crystal, symmetry, method, film RI at 365 nm
Mn2TeO6, P42/mnm, "r2SCAN with the gap of HSE06, with independent particles", 1.86